According to r2SCAN, RhIn2(111) surface (Fm-3m) (film 7.2 angstroms in thickness) has a surface energy γ of 0.95 J/m2.
According to r2SCAN, the (10-10) surface of Zr6O (P-31m) (ending in 2 Zr over Zr2O) has a surface energy γ of 1.84 J/m2.
At the r2SCAN+rVV10 level, 1T-tantalum diselenide(0001) surface (terminated by Se over Ta) shows a surface energy γ of 0.20 J/m2.
According to r2SCAN, Ag2SiTe3(110) surface (Cmc2_1) has a surface energy γ of 0.21 J/m2.
According to r2SCAN, the (20-23) surface of Nb2Mn3Al (P63/mmc) has a surface energy γ of 2.42 J/m2.
According to PET-OMat-S (machine-learned potential), RhCo(110) surface (P4mm) (film 5.5 angstroms in thickness) has a surface energy γ of 2.34 J/m2.
At the r2SCAN level, Co4Pd3(010) surface (Immm) (film 8.8 angstroms in thickness) (remark: doubtful: it includes the strain energy of another functional's geometry) shows a surface energy γ of 1.99 J/m2.
According to PBEsol, BaLaAu4(100) surface (I-4m2) (film 4.2 angstroms in thickness) has a surface energy γ of 0.81 J/m2.
According to r2SCAN, the (310) surface of LaMg3H8 (Pm-3m) (remark: perhaps lowered by a distortion) has a surface energy γ of 0.44 J/m2.
According to r2SCAN+rVV10, SrZnBi2(101) surface (I4/mmm) (terminated by a half layer of Bi over Bi and Zn) has a surface energy γ of 0.60 J/m2.
At the PET-OMat-S (machine-learned potential) level, Fe4PtNi(110) surface (Pmmm) (film 4.2 angstroms in thickness) (remark: doubtful) shows a surface energy γ of 1.90 J/m2.
According to mBEEF, LaGa2Si2(10-11) surface (P-3m1) (film 13.0 angstroms in thickness) (remark: doubtful: it includes the strain energy of another functional's geometry) has a surface energy γ of 0.95 J/m2.
According to PBEsol, LaFeSi2(001) surface (Cmcm) (film 10.0 angstroms in thickness) has a surface energy γ of 1.73 J/m2.
At the r2SCAN level, the (11-20) surface of LiPb3SiS4Br3 (P63) shows a surface energy γ of 0.24 J/m2.
According to r2SCAN, NdNiAl(10-10) surface (P-62m) (terminated by Nd over Ni) has a surface energy γ of 1.35 J/m2.
According to r2SCAN, Pd13Al2(13-2) surface (C2/m) has a surface energy γ of 1.50 J/m2.
According to r2SCAN, TaRu3(110) surface (Pm-3m) (terminated by a half layer of Ru over TaRu) has a surface energy γ of 2.80 J/m2.
At the r2SCAN level, Zr3Os4Al(10-10) surface (R-3m) shows a surface energy γ of 2.78 J/m2.
At the r2SCAN level, the (110) surface of La16CuSi11 (P-4) shows a surface energy γ of 0.96 J/m2.
At the r2SCAN+rVV10 level, the (01-12) surface of rhombohedral BiAlO3 (R3c) shows a surface energy γ of 1.11 J/m2.
At the r2SCAN level, Dy2RhGa3(20-1) surface (Cm) shows a surface energy γ of 1.03 J/m2.
At the r2SCAN level, Mg13Zn13In2Te14Se14(10-17) surface (R3) (remark: may be polar) shows a surface energy γ of 0.51 J/m2.
At the r2SCAN+U level, Mn5O8(201) surface (C2/m) (remark: perhaps lowered by a distortion) shows a surface energy γ of 1.05 J/m2.
According to r2SCAN+D3(BJ), the (110) surface of Y4HfRh5 (P4/mmm) (9.4 Å film) has a surface energy γ of 1.70 J/m2.
At the r2SCAN+rVV10 level, the (010) surface of TaTe3 (Cmcm) (ending in Te over 2 Te) shows a surface energy γ of 0.24 J/m2.
At the r2SCAN level, CaY3CuAu3Si4(20-21) surface (P-6m2) shows a surface energy γ of 1.16 J/m2.
At the r2SCAN+U level, MgMnGe2O6(001) surface (C2/c) (terminated by 2 O over O) shows a surface energy γ of 1.30 J/m2.
At the r2SCAN level, CaCu2O4(211) surface (I4_1/a) (remark: may be polar) shows a surface energy γ of 1.40 J/m2.
According to r2SCAN, ScGaO3(10-10) surface (P6_3cm) has a surface energy γ of 1.36 J/m2.
At the r2SCAN level, the (100) surface of Ti6CrFe5N2 (Imma) shows a surface energy γ of 2.58 J/m2.
At the r2SCAN level, Gd5Y3O12(001) surface (I2_12_12_1) shows a surface energy γ of 2.14 J/m2.
At the r2SCAN+rVV10 level, SbAs3Te6(20-5) surface (P2_1/m) shows a surface energy γ of 0.21 J/m2.